{"formula": "Pd₃Rh/Ir(111) (ε = +1.4%, T = 50 °C)", "xc": "RPBE", "d-band centre [eV]": -2.21, "lowest exchange energy with the second layer [eV]": 0.16, "CO adsorption energy [eV]": -1.63}